Simulation summary

* BaGa2Ge2 (Cmcm): r2SCAN meta-GGA electronic density of states at the Fermi level N(E_F) 0.11 per eV per atom
* YNb3Fe8 (P3m1): r2SCAN meta-GGA electronic density of states at the Fermi level N(E_F) 0.77 per eV per atom